Calculated properties

Formula, Space group, Method, Result
Mg3CdSe4, P-43m, r²SCAN+rVV10, net moment per formula unit 0.00 μB
MgPtO3, R-3, DFT (r2SCAN), net magnetic moment 0.00 μB/formula unit